Computed values

- Sr4O(SeO3)Se2 [Pm]: HSE computed E_g 3.35 eV
- sodium pentasulfide [Pba2]: r²SCAN electron effective mass m_n* (density of states) 1.0 m₀, CB effective density of states at 300 K 2.6e+19 per cm³, CB1–CB2 separation 0.33 eV, hole eff. mass 2.3 m₀, hole density-of-states effective mass 3.6 m₀, hole effective density of states (Nv) at 300 K 1.7e+20 per cm³
- strontium magnesium uranium nitride (SrMg2UN4) [I4/mmm]: r²SCAN ΔH_f -1.14 eV/atom
- calcium indium selenide (CaIn2Se4) [I422]: r²SCAN + spin-orbit coupling r2SCAN band gap with spin-orbit coupling 2.00 eV
- P-6m2 TaN (10-10) on a Fm-3m CoO (100) substrate: r²SCAN+rVV10 (remark: this method failed a lab check: work of separation) separation work 2.87 J m-2
- Ga2SiTe [I-42d], temperature: 300, mass of: Te, mass: 209.0: Boltzmann equation in r²SCAN+rVV10, with Te's mass set to 209 relative coherence contribution to the lattice thermal conductivity at 300 K (BTE, r2SCAN, one element's mass changed) 1.00 %, 4-phonon to total scattering rate ratio τ_4ph⁻¹/τ_tot⁻¹ for heat-carrying modes with one element's mass rescaled (phonon BTE, r2SCAN, 300 K) 8.6 %, phonon MFP at 50% κ_L accumulation at 300 K from the r2SCAN BTE with the atomic mass of one element modified 149.7 nm, BTE-calculated LTC along the a axis at 300 K using r2SCAN with one element assigned a different mass 10.37 W/(m·K), r2SCAN lattice thermal conductivity κ_lat in the b direction at 300 K from the Boltzmann transport equation with one element's mass altered 10.37 W/(m·K), c-axis lattice thermal conductivity at 300 K from the Boltzmann transport equation in r2SCAN with the atomic mass of one element altered 9.00 W/(m·K)
- indium gallium nitride (In3GaN4) [P3m1]: GGA-PBEsol frequency of the lowest Γ-point optical mode (negative values denote imaginary frequencies) 63.97 cm-1, average lattice thermal conductivity at 300 K 57.56 W/(m·K), κ_L perpendicular to c at 300 K 63.32 W/(m·K), phonon thermal conductivity along the c-axis at 300 K 46.03 W/(m·K), average κ_L at 300 K (isotopically pure) 58.58 W/(m·K)
- LiB6C [Amm2]: r²SCAN Li RMS displacement per axis at 0 K 0.083 angstrom, B RMS displacement per axis at 0 K 0.050 angstrom, C RMS displacement per axis at 0 K 0.047 angstrom
- Rh5ZnAl4 intermetallic [P4/mmm]: r²SCAN unscreened free-carrier plasma energy ħω_p 4.47 eV, minimum Drude plasma frequency over polarization directions 4.24 eV, lowest plasmon energy ħω_pl 19.85 eV, solar absorptance at zero transmittance 46 %, T_lum (film thickness 10 nm) 28 %, hyperbolic spectral bandwidth Δ(ħω) 0.00 eV
- strontium nickel phosphide (SrNi5P3) [Cmcm]: r²SCAN unscreened free-carrier plasma energy ħω_p 2.65 eV, minimum Drude plasma frequency over polarization directions 2.17 eV, lowest plasmon energy ħω_pl 17.58 eV, −ε_1/ε_2 at 633 nm 0.05, solar absorptance at zero transmittance 45 %, T_lum (film thickness 10 nm) 29 %
- SrSn(PO4)2 [C2/c], interstitial O, in the growth that favours it most: r²SCAN with HSE06 band edges defect formation energy at mid-gap 3.10 eV
- Rb2NaScAt6 [Fm-3m]: r²SCAN+rVV10 energy above the convex hull 45 meV/atom, D_calc 5.54 g cm⁻³, ΔE_f with SOC -1.156 eV/atom
- KNiOF2 [P42/mmc]: r²SCAN net spin moment 0.00 μB/atom
- potassium thallium uranium chloride (KTl2UCl8) [P2/m]: r²SCAN+rVV10 hole effective mass m_h* at 2° from [001] 3.1 m₀, hole effective mass along b 22 m₀, hole mass 2° off the bc-plane normal 29 m₀
- magnesium iridium indium germanide (Mg4Ir2InGe) [P-6m2]: r²SCAN N(E_F) 0.57 per eV per atom
- barium hexafluoroantimonate [P-1]: HSE electronic part of the relative permittivity (ε_el) 2.16, index of refraction (n) 1.47, double refraction 0.021, reflectivity below the band gap 0.036, electronic polarizability volume 13.9 Å³ per formula unit
- cadmium lanthanum oxide (CdLa3O) [Pm-3m], -1% [110] uniaxial strain: optB88-vdW cell volume per atom 26.1 Å3/atom
- Sr4Pt2Ga3 intermetallic [C2/m]: r²SCAN Pt 5d PDOS per atom integrated over occupied states 9.2, occupied Pt 5d band centre relative to E_F -3.42 eV, Ga 4s PDOS per atom integrated over occupied states 1.5, occupied Ga 4s band centre relative to E_F -6.15 eV, Ga 4p PDOS per atom integrated over occupied states 2.6, occupied Ga 4p band centre relative to E_F -2.37 eV
- osmium bismuth oxide (OsBi6O12) [R-3]: r²SCAN+D3(BJ) cell volume per atom 14.9 Å3/atom
- Al3PtAu2 intermetallic [P4/mmm]: OFR2 D(E) averaged from about 0.2 eV below to about 0.2 eV above E_F 0.266 states/eV per atom
- YSc2Se4 [Cmcm]: r²SCAN average Bader charge of Y 1.94 e, average Bader charge of Sc 1.72 e, average Bader charge of Se -1.34 e
- NbW intermetallic, (111) thin film, ~7 Å thick, outermost Nb replaced by V: AM05 net spin moment 0.22 μB/atom
- gold aluminum telluride (AuAlTe2) [Cc]: r²SCAN+rVV10 Au 5d PDOS per atom integrated over occupied states 9.7, mean energy of the filled gold 5d states measured from the valence band edge -4.28 eV, Al 3p PDOS per atom integrated over occupied states 1.9, Te 5s PDOS per atom integrated over occupied states 1.8, mean energy of the filled tellurium 5s states measured from the valence band edge -11.28 eV, Te 5p PDOS per atom integrated over occupied states 4.4
- sodium gold hydride (Na3AuH4) [Pmn2_1]: r²SCAN average Bader charge of Na 0.83 e, average Bader charge of Au -0.51 e, average Bader charge of H -0.49 e
- cobalt tin sulfide (CoSnS) [Pmn2_1]: r²SCAN (remark: metallic, and in good metals electrons carry most of the heat) ratio of bulk to shear moduli (K/G) 1.61, v_l 5.53 km/s, speed of sound (transverse waves) 3.22 km/s, average elastic wave velocity v_m 3.58 km/s, Debye characteristic temperature 417 K, minimum lattice contribution to the thermal conductivity 1.0 W/(m·K)
- HfZrSn intermetallic [P4/nmm], Ge_Sn, substitution level 1/8: PET-MAD-S 1.6 (machine-learned potential) substitutional energy -0.51 eV
- LaScIn6 intermetallic [P4/mmm]: r²SCAN electric field gradient V_zz at La 3.66 ×10²¹ V/m², EFG asymmetry parameter η at the La site 0.00, La NQCC (absolute value) 18.2 MHz, La NQR frequency ν_NQR (highest line) 3.90 MHz, electric field gradient V_zz at Sc -1.14 ×10²¹ V/m², EFG asymmetry parameter η at the Sc site 0.00
- lithium silver uranium chloride (LiAgUCl6) [P-31c]: r²SCAN+U energy above the convex hull 4 meV/atom, D_calc 4.11 g cm⁻³
- InI2Br [P-1]: r²SCAN+rVV10 electron effective mass at 14° from [110] 0.60 m₀, electron effective mass at 17° from [10−1] 1.1 m₀, electron effective mass at 23° from [01−1] 2.3 m₀
- calcium magnesium sulfide (Ca3MgS4) [Cmmm]: r²SCAN computed E_g 2.97 eV
- RbCu3SSe [P3m1]: HSE ΔH_f -0.63 eV/atom
- a-Si0.36Al0.35Y0.29O1.68: r²SCAN+rVV10 (remark: a learned potential made the glass) mean Born charge of Al 2.76 e, mean Born charge of O -1.88 e, mean Born charge of Si 3.18 e, mean Born charge of Y 3.62 e